Simulation summary

MACE-MPA-0 (machine-learned potential) predicts that Cu4S3O (space group I-42m) has a unit-cell volume of 252.9 Å³, a number of atoms in the cell of 16 and a volume per atom of 15.81 Å³.
r2SCAN predicts that Sc2TaGaC2 (space group P63/mmc) has a unit cell volume (12 atoms) of 174.8 Å³.
r2SCAN gives Rb3O (space group P63/mcm) a unit cell volume of 446.1 Å³ and a number of formula units Z of 2.
PBEsol predicts that Ti2Co5NiAl4 (space group I4/mmm) has a cell volume of 284.1 Å³ and a number of formula units Z of 2.